Computed values

Compound  Space group  Theory  Result
ScPdCu2Ni2  Imm2  PET-OMat-S (machine-learned potential)  unit cell volume (Z = 2) 159.7 Å³
RuH$_{2}$Cl$_{6}$  No. 15  r²SCAN+rVV10  unit-cell volume (36 atoms) 775.8 Å³; volume per atom 21.55 Å³
cubic TmH$_{2}$  -  r2SCAN  unit cell volume 129.4 Å³; number of atoms in the cell 12
MgPt$_{5}$Sn  No. 123  LAK  unit cell volume 123.9 Å³; number of formula units Z 1